DFT results

Within rev-vdW-DF2, BaO₂SV (No. 25) (remark: another spin order may be lower) is found to have a total spin moment of 0.82 μB/formula unit.
Within r2SCAN meta-GGA, Na4SiO4 (P-1) is found to have a total spin moment of 0.00 μB/formula unit.
Ag₂FeGeO₄ (No. 7) was studied in PBE+U (remark: another spin order may be lower), where its total spin moment equals 4.02 μB/formula unit.
cubic Laves phase Fe₂Hf was studied in r2SCAN meta-GGA, where its total spin moment equals 3.7 μB/formula unit.
N₂V₃ (No. 12) was studied in r2SCAN meta-GGA, where its total spin moment equals 0.00 μB/formula unit.
Within r2SCAN meta-GGA, Fe₂Mn₁₃ (No. 113) is found to have a total spin moment of 0.25 μB/formula unit.
O₁₄Pb₅Ti₅ (No. 1) was studied in DFT (PBEsol), where its total spin moment equals 0.00 μB/formula unit.
Within r2SCAN meta-GGA, Cs₃O₃Y (No. 12) is found to have a total spin moment of 0.00 μB/formula unit.
Within r2SCAN meta-GGA, Mg3Rh (C2/m) is found to have a total spin moment of 0.00 μB/formula unit.
Within r2SCAN meta-GGA, O₆Tm₂U (No. 71) (remark: 4f moments left out) is found to have a total spin moment of 0.00 μB/formula unit.
Ag₃Ti₂ (No. 12) was studied in HSE06 hybrid DFT (remark: another spin order may be lower), where its total spin moment equals 3.69 μB/formula unit.
HoOs2 (P63/mmc) was studied in r2SCAN meta-GGA (remark: 4f moments left out), where its total spin moment equals 0.00 μB/formula unit.